First-principles data

r2SCAN+rVV10 gives GaAsS₄ (P2₁/c, monoclinic) a mean Bader charge (Ga) of 1.31 e, a mean Bader charge (As) of 1.17 e and a mean Bader charge (S) of -0.62 e.